Simulation summary

| Compound | Space group | Functional | Result |
|---|---|---|---|
| Cs2AuBr | R-3m | r2SCAN+rVV10 | volume of the unit cell (hexagonal axes, Z = 3) 556.7 Å³ |
| Hf3ZrO8 | I-42m | SevenNet-l3i5 (machine-learned potential) | unit-cell volume 546.4 Å³; number of atoms in the cell 48 |
| K16LiV8Mn7H48 | R3m | r2SCAN+rVV10 | unit cell volume (hexagonal axes) 3055 Å³; number of formula units Z 3 |
| Ag2GeS3 | Imm2 | DFT (PBEsol) | volume of the unit cell 259.8 Å³; number of formula units Z 2; volume per atom 21.65 Å³ |
| NaTaO3 | R3c | DFT (PBE) | unit cell volume (hexagonal axes) 366.6 Å³; number of atoms in the cell 30 |
| Ba2CaB2Se4O2 | P-1 | DFT (PBEsol) | volume of the conventional unit cell 250.1 Å³; number of formula units Z 1 |
| SrCaGe2Se4 | P2/m | DFT (r2SCAN) | unit cell volume 205.6 Å³; number of formula units Z 1 |
| CuAu-type LiBi | - | revPBE | volume of the unit cell (2 atoms) 49.82 Å³; volume per atom 24.91 Å³ |
| SiSTe | P2/m | r2SCAN+rVV10 | unit-cell volume (Z = 2) 138.8 Å³ |
| β-sodium titanium pyrophosphate | - | r2SCAN+U | unit cell volume 546.0 Å³; number of formula units Z 4 |
| Y4MgGaSi2 | I4/mcm | DFT (r2SCAN) | unit-cell volume 759.7 Å³; number of atoms in the cell 32; volume per atom 23.74 Å³ |
| La2ScFeO6 | P4/mmm | DFT (PBEsol) | unit cell volume (Z = 1) 120.0 Å³; volume per atom 12.00 Å³ |
| Ta2WZn | P4/mmm | PET-OMat-S (machine-learned potential) | unit cell volume (4 atoms) 66.83 Å³ |
| A15 V3Sn | Pm-3n | PET-MAD-S 1.6 (machine-learned potential) | cell volume 119.7 Å³; number of atoms in the cell 8 |
| Cs2RhF6 | P-3m1 | SevenNet-l3i5 (machine-learned potential) | conventional cell volume (Z = 1) 180.1 Å³ |
| K2Na4BiAs | Pmm2 | DFT (r2SCAN) | volume of the unit cell (Z = 1) 263.2 Å³ |
| rock-salt indium monoselenide | Fm-3m | DFT (LDA) | unit cell volume (8 atoms) 191.4 Å³; volume per atom 23.92 Å³ |
| HgZnSeTe | Amm2 | DFT (PBE) | cell volume V 216.0 Å³; number of formula units Z 2 |
| MoMnAs | P42/mmc | DFT (PBEsol) | cell volume V (6 atoms) 88.50 Å³ |
| LuCu3Se3 | R-3 | DFT (r2SCAN) | unit cell volume (hexagonal axes) 807.7 Å³; number of formula units Z 6; volume per atom 19.23 Å³ |
| chalcopyrite ZGP | - | GAM | cell volume V (16 atoms) 328.0 Å³ |
| CrSeTe | P3m1 | rev-vdW-DF2 | unit cell volume (3 atoms) 67.91 Å³ |
| CsSb3O8 | C2/c | DFT (r2SCAN) | volume of the conventional unit cell (48 atoms) 900.0 Å³ |
| SnGeTe2 | Cm | DFT (PBEsol) | cell volume V 458.2 Å³; number of formula units Z 4; volume per atom 28.64 Å³ |